Simulation summary

With DFT-r2SCAN, we obtain for Na₆B₂AsP₃ (R3) a lowest optical phonon frequency at Γ (imaginary shown as negative) of 80.94 cm-1, a mean high-frequency relative permittivity of 4.913, a static refractive index n(0) averaged over directions of 2.217 and a linear birefringence (e-ray index minus o-ray index) of 0.659. With PBEsol+SOC, we obtain for NbAu (P4/mmm) an electronic DOS in a window of about ±0.4 eV centered on the Fermi energy of 0.884 states/eV per atom. Calculations on Eu₂IrH₅ (I4mm) with DFT-r2SCAN yield a density of states effective mass for electrons of 0.75 m₀, a NC (300 K) of 1.6e+19 cm⁻³, a splitting between the lowest CB and the next like-spin CB of 0.37 eV, a spin splitting between the conduction band edges of 0.14 eV, a hole effective mass mh* of 43 m₀ and an effective hole mass for density of states calculations of 33 m₀. With DFT-r2SCAN, we obtain for Ti₄Ta₂C₃S₃ (C2/c) a total DOS at the Fermi energy calculated with SOC of 0.37 per eV per atom and an atomisation energy per atom including spin-orbit effects of 6.71 eV atom⁻¹. Calculations on antisite Ga on the Ag sublattice (Ga_{Ag}) in chalcopyrite silver gallium ditelluride with r2SCAN+rVV10 with HSE06 band edges (remark: further charges may be stable) yield a transition level ε(0/+2) measured from the VBM of 0.65 eV and a transition level ε(0/+2) measured down from the CBM of 0.59 eV. Calculations on Ti₁₀NiSb₅ (I422) with DFT-r2SCAN yield a mean atoms-in-molecules (AIM) charge on Ti of 0.98 e, a mean atoms-in-molecules (AIM) charge on Ni of -1.46 e and a mean atoms-in-molecules (AIM) charge on Sb of -1.67 e. Calculations on C₁₃H₁₄N₂O₂ (P1̄) with r2SCAN+rVV10 yield a n(C 2p) per atom summed over filled states of 2.8, an occupied C 2p band center relative to the valence band maximum of -4.40 eV, a n(H 1s) per atom summed over filled states of 0.7, an occupied H 1s band center relative to the valence band maximum of -5.18 eV, a n(O 2p) per atom summed over filled states of 4.5 and an occupied O 2p band center relative to the valence band maximum of -3.64 eV. Calculations on ThHTeI (R3m) (calculated at 600 K) with r2SCAN+rVV10 yield a frequency at 50% cumulative lattice thermal conductivity for 100 nm grains of 45 cm-1 and a frequency at 90% cumulative lattice thermal conductivity for 100 nm grains of 92 cm-1. With DFT-HSE06, we obtain for RbCuPuTe3 (Cmcm) (remark: HSE06 closes the semilocal gap, though in our runs on magnetic salts it nearly always widened so narrow a gap, so its electrons may have settled in another state) a theoretical bandgap energy of 0.00 eV. With DFT-r2SCAN, we obtain for Li2USnSe4 (P2/m) an electron effective mass m* of 3.90 m₀. Calculations on LuBr₂Cl (C2) with DFT-HSE06 yield a theoretical lowest direct bandgap of 5.34 eV, a theoretical band gap including spin-orbit coupling of 5.13 eV and a theoretical direct band gap with SOC of 5.29 eV. Calculations on ordered Cd₀.₅Zn₀.₅Te₀.₇₅Se₀.₂₅ (C2) with HSEsol yield a magnetic moment per atom of 0.00 μB per atom. Calculations on YMgAgIn (F4̄3m) with DFT-r2SCAN yield an interband imaginary permittivity ε″ at 3 eV of 18 and an interband imaginary permittivity ε″ at 5 eV of 5.4. With HSE06+SOC, we obtain for CdSnGeAsP (P1) a zero-doping Seebeck coefficient at room temperature in the third most conductive principal direction of -92 uV/K, a zero-doping Seebeck coefficient at 600 K in the third most conductive principal direction of -84 uV/K and a zero-doping Seebeck coefficient at 900 K in the third most conductive principal direction of -69 uV/K. Calculations on the CoPt₃Si₈(100) surface (Pm3̄m) (NSP calculation) with DFT-r2SCAN yield a surface energy σ of 1.38 J/m². With DFT-r2SCAN, we obtain for MgPtNpO₆ (P3̄1c) a n(Pt 5d) per atom summed over filled states of 7.5, an occupied Pt 5d band center relative to the valence band maximum of -3.96 eV, a n(Np 6d) per atom summed over filled states of 1.6, an occupied Np 6d band center relative to the valence band maximum of -4.27 eV, a n(Np 5f) per atom summed over filled states of 3.6 and an occupied Np 5f band center relative to the valence band maximum of -1.50 eV. With DFT-HSE06, we obtain for a vacant Ge site (Va_{Ge}) in olivine-type Mg₂GeS₄ (remark: further charges may be stable) a transition level ε(+1/+2) measured from the VBM of 1.49 eV, a transition level ε(+1/+2) measured down from the CBM of 2.01 eV, a transition level ε(0/+1) measured from the VBM of 1.54 eV, a transition level ε(0/+1) measured down from the CBM of 1.96 eV, a transition level ε(-2/0) measured from the VBM of 2.63 eV and a transition level ε(-2/0) measured down from the CBM of 0.86 eV. Calculations on a SrTiO₃/KTaO₃ heterostructure, (001) orientation, at the in-plane lattice constant of K₀.₅Ag₀.₅Ta₀.₂₅Sb₀.₇₅O₃ with a dielectric-dependent hybrid+SOC (remark: this method failed a lab check: barrier for electrons) yield a conduction band step from SrTiO₃ to KTaO₃ of -0.060 eV. Calculations on Ir₂In₅ (C2/c) with PET-OMAD-S (machine-learned potential) yield a formation enthalpy of -0.15 eV atom⁻¹. Calculations on Mn on Si's site in α-Si3N4 (P31c) (site 6c at 0.08 0.51 0) with r2SCAN with HSE06 band edges (remark: further charges may be stable) yield a zero-phonon transition energy for hole capture by the q = -2 defect of 3.70 eV, a dFC (hole capture, initial charge state -2) of 0.80 eV, a mean energy of the phonons coupled to hole capture by a centre of charge -2 of 92 meV, a lower bound on the electron–phonon coupling strength (Huang–Rhys S) for hole capture at defect charge -2 of 8.7, a classical nonradiative hole-trapping barrier (defect charge -2 before capture) of 2.61 eV and a peak emission energy Eem for hole capture at charge -2 (if radiative) of 2.90 eV. With DFT-r2SCAN, we obtain for gallium(III) selenite (Ga₂(SeO₃)₃) (P6₃/m) (calculated at 600 K) a third-order anharmonic force in classically sampled thermal configurations as a percent of the harmonic force of 20, a percentage share of four-phonon interactions in the scattering of heat-conducting phonons of 13 and a percentage of lattice thermal conductivity from wave-like tunnelling of 18. Calculations on a dilute Al solute in Hf₃Zn₃N (Fd3̄m) with DFT-r2SCAN (remark: it replaces Zn; with a chemical potential of -0.34 eV for the replaced atom) yield a heat of solution with respect to the pure elemental solute of -0.69 eV. Calculations on ordered CuGaTe₀.₅S₁.₅ (C2) with DFT-HSE06 yield a volume of 20.9 Å³/atom. Calculations on SrAg(SO4)2 (P-1) with DFT-r2SCAN yield an EFG Vzz (S) of -1.36 ×10²¹ V/m², a η of the EFG at S of 0.64, a S quadrupolar coupling constant CQ (absolute value) of 2.28 MHz and a maximum sulfur nuclear quadrupole resonance (NQR) frequency of 1.22 MHz.